First-principles data

* Li2Mg2TlGaO6 in C2, (001) biaxial strain, ε = -0.75%: DFT (PBEsol) wavenumber of the lowest-lying optical phonon at the Brillouin zone centre (negative if imaginary) 125.8 cm⁻¹, ⟨ε∞⟩ 4.439, mean long-wavelength refractive index 2.107
* Cd5MgSSe5 in R3: PET-MAD-S 1.6 (machine-learned potential) wavenumber of the lowest-lying optical phonon at the Brillouin zone centre (negative if imaginary) 36.90 cm⁻¹
* Ba6NaCd2In3 in Immm: DFT (PBEsol) wavenumber of the lowest-lying optical phonon at the Brillouin zone centre (negative if imaginary) 22.30 cm⁻¹
* Cs2MoO2S2 in C2/c, (001) biaxial strain, ε = -2.4%: DFT (PBEsol) wavenumber of the lowest-lying optical phonon at the Brillouin zone centre (negative if imaginary) 25.63 cm⁻¹, ⟨ε∞⟩ 3.556, mean long-wavelength refractive index 1.886
* MgRh2NiC in P4/mmm, (110) biaxial strain, ε = -0.8%: MACE-MPA-0 (machine-learned potential) wavenumber of the lowest-lying optical phonon at the Brillouin zone centre (negative if imaginary) 74.66 cm⁻¹
* ordered Sn0.875Ge0.125 in Cm: DFT (PBEsol) wavenumber of the lowest-lying optical phonon at the Brillouin zone centre (negative if imaginary) 26.69 cm⁻¹
* Ta3Mo2 in R-3m: DFT (r2SCAN) wavenumber of the lowest-lying optical phonon at the Brillouin zone centre (negative if imaginary) 139.1 cm⁻¹
* SrUO4 in R-3m: DFT (PBEsol) wavenumber of the lowest-lying optical phonon at the Brillouin zone centre (negative if imaginary) 123.5 cm⁻¹, ⟨ε∞⟩ 6.212, mean long-wavelength refractive index 2.492, linear birefringence (e-ray index minus o-ray index) -0.399
* IrNiCu in I4mm, under an applied pressure of 7.5 GPa: DFT (r2SCAN) wavenumber of the lowest-lying optical phonon at the Brillouin zone centre (negative if imaginary) 150.1 cm⁻¹
* Ca2CuO3 in Immm: hybrid DFT (HSE06) wavenumber of the lowest-lying optical phonon at the Brillouin zone centre (negative if imaginary) 162.3 cm⁻¹
* Sr2PbSnO6 in P21/c, under an applied pressure of 4 GPa: DFT (PBEsol) wavenumber of the lowest-lying optical phonon at the Brillouin zone centre (negative if imaginary) 79.80 cm⁻¹
* VZrPtS6 in P3m1: rVV10 wavenumber of the lowest-lying optical phonon at the Brillouin zone centre (negative if imaginary) -127.1 cm⁻¹
* Heusler TiPd2In: PET-OMAD-S (machine-learned potential) wavenumber of the lowest-lying optical phonon at the Brillouin zone centre (negative if imaginary) 91.64 cm⁻¹
* Zr2CSb in P63/mmc: DFT (PBEsol) wavenumber of the lowest-lying optical phonon at the Brillouin zone centre (negative if imaginary) 80.37 cm⁻¹
* LiMgTlF4 in I4mm: DFT (r2SCAN) wavenumber of the lowest-lying optical phonon at the Brillouin zone centre (negative if imaginary) 51.15 cm⁻¹, ⟨ε∞⟩ 2.474, mean long-wavelength refractive index 1.573, linear birefringence (e-ray index minus o-ray index) -0.058
* V3GaO6 in R3, on the lattice of ScV3O6: DFT (r2SCAN) wavenumber of the lowest-lying optical phonon at the Brillouin zone centre (negative if imaginary) -603.7 cm⁻¹
* WP2 in Cmc21, +2% biaxial strain in the (001) plane: DFT (r2SCAN) wavenumber of the lowest-lying optical phonon at the Brillouin zone centre (negative if imaginary) 154.7 cm⁻¹
* Au2HgSiS3Se in Cm: DFT (r2SCAN) wavenumber of the lowest-lying optical phonon at the Brillouin zone centre (negative if imaginary) 17.18 cm⁻¹
* SrCaMgPAs in Cmc21: DFT (PBEsol) wavenumber of the lowest-lying optical phonon at the Brillouin zone centre (negative if imaginary) 80.34 cm⁻¹
* cubic perovskite BaNbO3: SevenNet-0 (machine-learned potential) wavenumber of the lowest-lying optical phonon at the Brillouin zone centre (negative if imaginary) 115.3 cm⁻¹
* SrHfPtAs2 in I-4m2: hybrid DFT (HSE06) wavenumber of the lowest-lying optical phonon at the Brillouin zone centre (negative if imaginary) 38.73 cm⁻¹
* BSi2P in I-42d, under an applied pressure of 4 GPa: DFT (r2SCAN) wavenumber of the lowest-lying optical phonon at the Brillouin zone centre (negative if imaginary) 215.3 cm⁻¹, average lattice thermal conductivity at room temperature 179.9 W/m-K, κph(300 K) perpendicular to the c axis 179.0 W/m-K, κL,c(300 K) 181.7 W/m-K, Tr(κL)/3 at room temperature with zero isotopic mass variance 193.2 W/m-K
* AuAgCl6 in R-3: PET-MAD-S 1.6 (machine-learned potential) wavenumber of the lowest-lying optical phonon at the Brillouin zone centre (negative if imaginary) 72.74 cm⁻¹
* V3Mo in Immm: DFT (PBEsol) wavenumber of the lowest-lying optical phonon at the Brillouin zone centre (negative if imaginary) 210.9 cm⁻¹, dimensionless electron–phonon coupling λel-ph 0.756, mean free path of electrons at room temperature 3.228 nm
* ordered Ga0.5Al0.5N in P3m1, under an applied pressure of 12 GPa: DFT (PBEsol) wavenumber of the lowest-lying optical phonon at the Brillouin zone centre (negative if imaginary) 177.1 cm⁻¹, average lattice thermal conductivity at room temperature 212.7 W/m-K, κph(300 K) perpendicular to the c axis 244.9 W/m-K, κL,c(300 K) 148.2 W/m-K, Tr(κL)/3 at room temperature with zero isotopic mass variance 236.4 W/m-K
* MgCdZnTe3 in R3m: PET-OMAD-S (machine-learned potential) wavenumber of the lowest-lying optical phonon at the Brillouin zone centre (negative if imaginary) 29.19 cm⁻¹, average lattice thermal conductivity at room temperature 4.589 W/m-K, κph(300 K) perpendicular to the c axis 4.995 W/m-K, κL,c(300 K) 3.779 W/m-K, Tr(κL)/3 at room temperature with zero isotopic mass variance 4.688 W/m-K
* Li2H6PtO6 in P-3, (0001) biaxial strain, ε = -2.25%: HSE06+D3 wavenumber of the lowest-lying optical phonon at the Brillouin zone centre (negative if imaginary) 162.4 cm⁻¹
* CaRhGa in P4/nmm: hybrid DFT (HSE06) wavenumber of the lowest-lying optical phonon at the Brillouin zone centre (negative if imaginary) 125.3 cm⁻¹
* NiIn2 in Fm-3m, (001) biaxial strain, ε = +1%: hybrid DFT (HSE06) wavenumber of the lowest-lying optical phonon at the Brillouin zone centre (negative if imaginary) 130.9 cm⁻¹
* MgCd4S2Se3 in R3m: DFT (r2SCAN) wavenumber of the lowest-lying optical phonon at the Brillouin zone centre (negative if imaginary) 25.42 cm⁻¹
* In4P2AsSb in P3m1, (0001) biaxial strain, ε = -3%: DFT (PBEsol) wavenumber of the lowest-lying optical phonon at the Brillouin zone centre (negative if imaginary) 25.86 cm⁻¹
* KTlH2Br4 in I422, keeping the KTlH2Cl4 lattice: DFT (r2SCAN) wavenumber of the lowest-lying optical phonon at the Brillouin zone centre (negative if imaginary) 15.03 cm⁻¹, ⟨ε∞⟩ 3.887, mean long-wavelength refractive index 1.972, linear birefringence (e-ray index minus o-ray index) -0.170